Simulation summary

Within DFT (r2SCAN), SrZnF6 (P-1) is found to have a shear modulus of 20.8 GPa, a Young's modulus of 51.9 GPa, a Poisson ratio of 0.25, a density of 4.24 g/cm³, a hydrostatic bulk modulus of 32.0 GPa and a universal anisotropy index of 2.2. monoclinic Ag2Au8In (C2/m) was studied in DFT (r2SCAN), where its shear modulus equals 21.9 GPa, its Young's modulus equals 61.9 GPa, its Poisson ratio equals 0.42, its density equals 15.4 g/cm³, its hydrostatic bulk modulus equals 123 GPa and its universal anisotropy index equals 1.5. CrNb2Se4 (C2/m) was studied in DFT (r2SCAN), where its shear modulus equals 48.6 GPa, its Young's modulus equals 121 GPa, its Poisson ratio equals 0.25, its density equals 6.59 g/cm³, its hydrostatic bulk modulus equals 79.7 GPa and its universal anisotropy index equals 0.31. hexagonal NbMnAs (P-62m) was studied in DFT (r2SCAN), where its shear modulus equals 80.4 GPa, its Young's modulus equals 205 GPa, its Poisson ratio equals 0.27, its density equals 8.14 g/cm³, its hydrostatic bulk modulus equals 150 GPa and its universal anisotropy index equals 0.18. Within DFT (r2SCAN), hexagonal NaNbSe2 (P63/mmc) is found to have a shear modulus of 44.5 GPa, a Young's modulus of 110 GPa, a Poisson ratio of 0.23, a density of 5.57 g/cm³, a hydrostatic bulk modulus of 68.1 GPa and a universal anisotropy index of 0.08. monoclinic NaBaP3O6N3H3 (C2/m) was studied in DFT (r2SCAN), where its shear modulus equals 25.7 GPa, its Young's modulus equals 65.8 GPa, its Poisson ratio equals 0.28, its density equals 3.27 g/cm³, its hydrostatic bulk modulus equals 49.6 GPa and its universal anisotropy index equals 0.50. Within r2SCAN+rVV10, monoclinic AgMg2InSe4 (Cm) is found to have a shear modulus of 14 GPa and a Young's modulus of 38 GPa. tetragonal VMo2B2 (P4/mbm) was studied in DFT (r2SCAN), where its shear modulus equals 208 GPa, its Young's modulus equals 508 GPa, its Poisson ratio equals 0.22, its density equals 8.14 g/cm³, its hydrostatic bulk modulus equals 306 GPa and its universal anisotropy index equals 0.03. orthorhombic LiAlSiS4 (Pnma) was studied in DFT (r2SCAN), where its shear modulus equals 42 GPa and its Young's modulus equals 102 GPa. Within r2SCAN+rVV10, tetragonal AgIn2SbTe2 (I-4m2) is found to have a shear modulus of 16 GPa and a Young's modulus of 43 GPa. rhombohedral CaLa2NbO6 (R-3) was studied in DFT (r2SCAN), where its shear modulus equals 59.4 GPa, its Young's modulus equals 152 GPa, its Poisson ratio equals 0.28, its density equals 5.91 g/cm³, its hydrostatic bulk modulus equals 114 GPa and its universal anisotropy index equals 0.61. Y3Pd2In2 (Cmmm) was studied in DFT (r2SCAN), where its shear modulus equals 31.2 GPa, its Young's modulus equals 82.1 GPa, its Poisson ratio equals 0.32, its density equals 7.08 g/cm³, its hydrostatic bulk modulus equals 73.7 GPa and its universal anisotropy index equals 1.3. hexagonal Mg2Pd6Te (P-62m) was studied in DFT (r2SCAN), where its shear modulus equals 36.5 GPa, its Young's modulus equals 99.9 GPa, its Poisson ratio equals 0.37, its density equals 9.25 g/cm³, its hydrostatic bulk modulus equals 124 GPa and its universal anisotropy index equals 0.06. Within DFT (r2SCAN), Y2Ni12P7 (P-6) is found to have a shear modulus of 79.1 GPa, a Young's modulus of 208 GPa, a Poisson ratio of 0.31, a density of 7.12 g/cm³, a hydrostatic bulk modulus of 184 GPa and a universal anisotropy index of 0.03. Within DFT (PBEsol), ScNbC2 (R-3m) is found to have a shear modulus of 173 GPa and a Young's modulus of 418 GPa. Within DFT (r2SCAN), FeRhIr4 (Pmmm) is found to have a shear modulus of 170 GPa, a Young's modulus of 433 GPa, a Poisson ratio of 0.27, a density of 18.6 g/cm³, a hydrostatic bulk modulus of 315 GPa and a universal anisotropy index of 0.41. Gd(NO3)(OH)2 (P21) was studied in r2SCAN+rVV10, where its shear modulus equals 33.0 GPa, its Young's modulus equals 83.5 GPa, its Poisson ratio equals 0.26, its density equals 4.77 g/cm³, its hydrostatic bulk modulus equals 55.7 GPa and its universal anisotropy index equals 0.83. BaIrIn6 (P4/mmm) was studied in DFT (r2SCAN), where its shear modulus equals 28.8 GPa, its Young's modulus equals 74.7 GPa, its Poisson ratio equals 0.29, its density equals 8.06 g/cm³, its hydrostatic bulk modulus equals 60.6 GPa and its universal anisotropy index equals 0.04. Ti3O5(SeO3) (P1) was studied in DFT (r2SCAN), where its shear modulus equals 41.2 GPa, its Young's modulus equals 106 GPa, its Poisson ratio equals 0.29, its density equals 3.74 g/cm³, its hydrostatic bulk modulus equals 75.8 GPa and its universal anisotropy index equals 1.0. Within r2SCAN+U, CrWMoO6 (P-31c) is found to have a shear modulus of 101 GPa, a Young's modulus of 258 GPa, a Poisson ratio of 0.28, a density of 7.11 g/cm³, a hydrostatic bulk modulus of 191 GPa and a universal anisotropy index of 0.53. orthorhombic CsRbCu2TiO4 (Ima2) was studied in r2SCAN+rVV10, where its shear modulus equals 12 GPa and its Young's modulus equals 32 GPa. orthorhombic UWB4 (Pbam) was studied in DFT (r2SCAN), where its shear modulus equals 206 GPa, its Young's modulus equals 481 GPa, its Poisson ratio equals 0.17, its density equals 12.2 g/cm³, its hydrostatic bulk modulus equals 241 GPa and its universal anisotropy index equals 0.30. tetragonal K2MgCdSb2 (P-4m2) was studied in r2SCAN+rVV10, where its shear modulus equals 15.9 GPa, its Young's modulus equals 39.9 GPa, its Poisson ratio equals 0.25, its density equals 4.06 g/cm³, its hydrostatic bulk modulus equals 26.9 GPa and its universal anisotropy index equals 0.54. Within r2SCAN+D4, Hf4C3F2 (P-3m1) is found to have a shear modulus of 58 GPa and a Young's modulus of 145 GPa. Within DFT (r2SCAN), cubic RaZrF6 (Fm-3m) is found to have a shear modulus of 13 GPa and a Young's modulus of 35 GPa. Within r2SCAN+rVV10, monoclinic NaBiTeS (P21/m) is found to have a shear modulus of 24 GPa and a Young's modulus of 59 GPa. monoclinic Ca2IrGa2 (C2/m) was studied in DFT (r2SCAN), where its shear modulus equals 29.3 GPa, its Young's modulus equals 75.3 GPa, its Poisson ratio equals 0.28, its density equals 6.15 g/cm³, its hydrostatic bulk modulus equals 56.6 GPa and its universal anisotropy index equals 0.59. hexagonal EuHg2 (P6/mmm) was studied in DFT (r2SCAN), where its shear modulus equals 16.8 GPa, its Young's modulus equals 44.5 GPa, its Poisson ratio equals 0.32, its density equals 11.5 g/cm³, its hydrostatic bulk modulus equals 36.6 GPa and its universal anisotropy index equals 1.3. Ba6SrO7 (R-3) was studied in DFT (r2SCAN), where its shear modulus equals 39 GPa and its Young's modulus equals 100 GPa. Within DFT (r2SCAN), CoCuZnGa (P4mm) is found to have a shear modulus of 56.9 GPa, a Young's modulus of 151 GPa, a Poisson ratio of 0.32, a density of 8.70 g/cm³, a hydrostatic bulk modulus of 143 GPa and a universal anisotropy index of 2.6. Nd5Bi3 (P63/mcm) was studied in r2SCAN+rVV10, where its shear modulus equals 32.5 GPa, its Young's modulus equals 82.8 GPa, its Poisson ratio equals 0.27, its density equals 8.86 g/cm³, its hydrostatic bulk modulus equals 60.8 GPa and its universal anisotropy index equals 0.09. Within DFT (r2SCAN), orthorhombic Nb8Ir (Fmmm) is found to have a shear modulus of 59.7 GPa, a Young's modulus of 163 GPa, a Poisson ratio of 0.36, a density of 9.91 g/cm³, a hydrostatic bulk modulus of 199 GPa and a universal anisotropy index of 0.52.